crystal	symmetry	method	result
MoTa₂Ge₂Si₄	C2, monoclinic	r2SCAN	conventional cell volume 263.1 Å³; number of atoms in the cell 18
A15 SnV₃	Pm3̄n, cubic	r²SCAN+SOC	volume of the unit cell (8 atoms) 120.2 Å³; volume per atom 15.02 Å³
NiCoCeLaN	Imma, orthorhombic	SevenNet-l3i5 (machine-learned potential)	unit cell volume 364.4 Å³; number of atoms in the cell 20; volume per atom 18.22 Å³
Al₄GaInN₆	Cm, monoclinic	PBE	cell volume 279.4 Å³; number of formula units Z 2